Computed values

We ran r2SCAN meta-GGA on SrCuAgSi2 (I-4m2) and found that its real part of the dielectric function at 633 nm is 1.4 and its imaginary dielectric function ε2(633 nm) is 7.5.
When Ti2TaGe6 (C222) is calculated with r2SCAN meta-GGA, the electric field gradient Vzz at Ti is 0.78 ×10²¹ V/m², the asymmetry parameter of the electric field gradient at Ti is 0.57, the magnitude of CQ(Ti) is 4.65 MHz, the highest-frequency Ti NQR line is 0.961 MHz, the electric field gradient Vzz at Ta is -3.51 ×10²¹ V/m² and the asymmetry parameter of the electric field gradient at Ta is 0.28.